Computed values

## rock-salt BaSe (Fm-3m)
PET-OMat-S+D3(BJ) (machine-learned potential) results
unit cell volume: 288.6 Å³
number of atoms in the cell: 8

## potassium scandium sulfide KScS₂ (R3̄m)
r²SCAN+rVV10 results
unit cell volume (hexagonal axes, Z = 3): 272.2 Å³

## Si2CGe (P3m1)
PET-OMAD-S (machine-learned potential) results
unit cell volume: 59.89 Å³
number of atoms in the cell: 4

## Ta₅WMo₄ intermetallic (P4/mmm)
r²SCAN+D3(BJ) results
unit cell volume: 164.5 Å³
number of formula units Z: 1
volume per atom: 16.45 Å³

## TlSbTeO₆ (P312)
HSE06 hybrid DFT results
unit cell volume (9 atoms): 152.9 Å³
volume per atom: 16.98 Å³

## tetragonal double perovskite Sr₂GaSbO₆
r2SCAN meta-GGA results
unit cell volume: 244.8 Å³
number of formula units Z: 2
volume per atom: 12.24 Å³

## ZrPdGe (Pnma)
r²SCAN+D3(BJ)-ATM results
unit cell volume (Z = 4): 203.8 Å³

## erbium niobium carbide ErNbC₂ (R3̄m)
DFT (PBEsol) results
unit cell volume (hexagonal axes): 149.4 Å³
number of atoms in the cell: 12

## YAlSi₂O₄N₂ (C2/c)
r2SCAN meta-GGA results
unit cell volume: 415.2 Å³
number of formula units Z: 4
volume per atom: 10.38 Å³

## Sc2TaC2 (P3m1)
r2SCAN meta-GGA results
unit cell volume: 73.20 Å³
number of atoms in the cell: 5
volume per atom: 14.64 Å³

## BAl7N8 (Cm)
DFT (PBEsol) results
unit cell volume (Z = 2): 314.7 Å³

## ThURh₆ intermetallic (Fm3̄m)
DFT (PBE) results
unit cell volume: 538.9 Å³
number of atoms in the cell: 32

## Cd₂I₃Cl₃ (C2)
HSE06 hybrid DFT results
unit cell volume: 772.0 Å³
number of formula units Z: 2

## Ca₂BiSbO₆ (P2₁/m)
r2SCAN meta-GGA results
unit cell volume: 274.4 Å³
number of atoms in the cell: 20

## Sb₇As (Fmm2)
r²SCAN+D3(BJ) results
unit cell volume: 937.6 Å³
number of formula units Z: 4

## CaLaMg₄Ir₂ intermetallic (Amm2)
r2SCAN meta-GGA results
unit cell volume: 361.0 Å³
number of formula units Z: 2

## HfNiPH (Pnma)
DFT (PBE) results
unit cell volume: 179.0 Å³
number of formula units Z: 4

## lanthanum iron silicide LaFe₂Si (R3̄m)
MACE-MPA-0 (machine-learned potential) results
unit cell volume (hexagonal axes): 223.4 Å³
number of formula units Z: 3

## KTiPBr (R3m)
DFT (PBEsol) results
unit cell volume (hexagonal axes): 280.8 Å³
number of atoms in the cell: 12

## rock-salt ZnS
PBE+D3(BJ) results
unit cell volume: 127.8 Å³
number of formula units Z: 4
volume per atom: 15.97 Å³

## Mo3Ni2Al4 (C222)
DFT (PBEsol) results
unit cell volume (18 atoms): 251.9 Å³

## yttrium indium oxide Y₃InO (Ama2)
r²SCAN+rVV10 results
unit cell volume (20 atoms): 507.4 Å³

## ZrTiPd₂Cu₂Al₂ (P4̄m2)
MS-PBEl results
unit cell volume: 120.4 Å³
number of formula units Z: 1
volume per atom: 15.05 Å³

## tetragonal BaC₂ (I4/mmm)
DFT (PBE) results
unit cell volume: 140.6 Å³
number of atoms in the cell: 6